{"compound": "Pnnm CaCl2(110) on P4/nmm LaCuOS(101)", "method": "r2SCAN+rVV10", "work of separation [J/m²]": 0.969, "shortest distance across [Å]": 2.45, "interface dipole [eV]": 1.80}